Within N12, Ca2MgO3 [P-3m1, #164] is found to have a unit cell volume (Z = 1) of 71.69 Å³. Within revPBE, rhombohedral perovskite LaGaO3 is found to have a unit cell volume (hexagonal axes, Z = 6) of 375.8 Å³ and a volume per atom of 12.53 Å³. Within r2SCAN+rVV10, NaGa2PaI8 [P2/m, #10] is found to have a unit cell volume (Z = 1) of 486.7 Å³. YTi3Al8 [R3m, #160] was studied in SOGGA, where its unit cell volume (hexagonal axes) equals 601.5 Å³ and its number of formula units Z equals 3. Within LDA, Au3TaSe2Te2 [Cmm2, #35] is found to have a unit cell volume (16 atoms) of 437.4 Å³. Cs2ThO3 [C2/m, #12] was studied in r2SCAN+rVV10, where its unit cell volume (24 atoms) equals 527.3 Å³. Within GGA-PBE, InTiF4 [P-43m] is found to have a unit cell volume (Z = 1) of 141.3 Å³ and a volume per atom of 23.55 Å³. Within vdW-DF-cx, Pd2ZrGa [Fm-3m, #225] is found to have a unit cell volume (16 atoms) of 260.2 Å³ and a volume per atom of 16.26 Å³. Ti4CrGe3 [I4/mcm, #140] was studied in GGA-PBEsol, where its unit cell volume (Z = 4) equals 470.4 Å³. Within r2SCAN+U, Sr5Ca3MnFe7O24 [Cm, #8] is found to have a unit cell volume of 891.2 Å³ and a number of atoms in the cell of 80. Mn15Si26 [I-42d] was studied in LDA, where its unit cell volume (Z = 4) equals 1866 Å³. Pb2CdBr6 [P-3, #147] was studied in r2SCAN+rVV10, where its unit cell volume equals 281.2 Å³ and its number of formula units Z equals 1. Within r2SCAN+rVV10, In8SeS5Cl6 [P31m, #157] is found to have a unit cell volume of 539.4 Å³ and a number of formula units Z of 1. Within MACE-MPA-0 (machine-learned potential), ordered GaAs0.75Sb0.25 [Cm, #8] is found to have a unit cell volume (16 atoms) of 404.0 Å³. Within r²SCAN, Mg2MnTi3O8 [R-3m, #166] is found to have a unit cell volume (hexagonal axes) of 463.3 Å³ and a number of formula units Z of 3. AuCl3 [P2_1/c, #14] was studied in r2SCAN+rVV10, where its unit cell volume equals 410.1 Å³, its number of formula units Z equals 4 and its volume per atom equals 25.63 Å³. ZrNb5N6 [R32, #155] was studied in LDA, where its unit cell volume (hexagonal axes) equals 376.2 Å³, its number of formula units Z equals 3 and its volume per atom equals 10.45 Å³. Within r2SCAN+U, Ba4FeTaO8 [Cmmm, #65] is found to have a unit cell volume (28 atoms) of 443.0 Å³ and a volume per atom of 15.82 Å³. GdHg2Sn [Fm-3m, #225] was studied in r²SCAN, where its unit cell volume (Z = 4) equals 396.0 Å³ and its volume per atom equals 24.75 Å³. Within r²SCAN, Sr3Zn2Al [Pnma, #62] is found to have a unit cell volume of 785.0 Å³ and a number of formula units Z of 4. Th5Pa3N8 [R-3m] was studied in r²SCAN, where its unit cell volume (hexagonal axes, 48 atoms) equals 787.2 Å³. Zr3VIn2C2 [P3m1] was studied in r2SCAN+rVV10, where its unit cell volume (Z = 1) equals 135.8 Å³. Within r²SCAN, β-InGaO3 is found to have a unit cell volume of 246.7 Å³ and a number of atoms in the cell of 20. Within GGA-PBEsol, ordered ZnSe0.5Te0.5 [P-4m2, #115] is found to have a unit cell volume of 100.5 Å³ and a number of atoms in the cell of 4. Within r2SCAN+rVV10, Sr2Lu3As3 [I4/mmm, #139] is found to have a unit cell volume of 479.7 Å³ and a number of formula units Z of 2. Within GGA-PBEsol, Sc3InN4 [C2/c, #15] is found to have a unit cell volume of 369.4 Å³ and a number of formula units Z of 4. Within GGA-PBEsol, Hf3Co2Zr2Si5 [Pmm2, #25] is found to have a unit cell volume of 217.6 Å³ and a number of formula units Z of 1. Within GGA-PBEsol, Sc4Ir2Si [R-3m, #166] is found to have a unit cell volume (hexagonal axes, 21 atoms) of 385.7 Å³. Ga6AlN3As4 [Imm2, #44] was studied in vdW-DF2, where its unit cell volume (28 atoms) equals 541.6 Å³. Within mBEEF, LiMoOsGa [F-43m, #216] is found to have a unit cell volume (Z = 4) of 214.2 Å³ and a volume per atom of 13.39 Å³. Within PET-OMAD-S+D3(BJ) (machine-learned potential), ZrTi2Se3H3I3 [Cm] is found to have a unit cell volume (Z = 2) of 420.9 Å³ and a volume per atom of 17.54 Å³. Sn7STe6 [R-3m] was studied in GGA-PBEsol, where its unit cell volume (hexagonal axes, 42 atoms) equals 1255 Å³.